## tetragonal AgBiF4 (space group P4/mmm, tetragonal)
rMS-RPBEl results
calculated Eg^dir: 2.405 eV

## tetragonal Cd2GaLiS4 (space group I-4, tetragonal)
HSE06 results
calculated Eg^dir: 3.031 eV
hole effective mass (harmonic mean over directions): 0.530 m0

## trigonal InS3Si (space group P-31m, trigonal), +1% (0001) biaxial strain, out-of-plane dimension fixed
DD-r²SCANH results
calculated Eg^dir: 3.299 eV

## trigonal CdNa2STe (space group P3m1, trigonal)
r2SCAN results
calculated Eg^dir: 1.906 eV

## monoclinic C6H20Cl2N2O10 (space group C2/c, monoclinic), pressure: 3 GPa
HSE06+D3(BJ) results
calculated Eg^dir: 8.013 eV

## monoclinic Cs2H2S (space group C2/c, monoclinic)
GW (G0W0 from r²SCAN) results
calculated Eg^dir: 4.858 eV

## trigonal Pb5S6Zn (space group P-3m1, trigonal), cell parameters taken from Pb5CdS6
WC results
calculated Eg^dir: 0.346 eV

## rhombohedral BiCa2O6Ta (space group R-3, rhombohedral)
r²SCAN+D3(BJ)-ATM results
calculated Eg^dir: 2.718 eV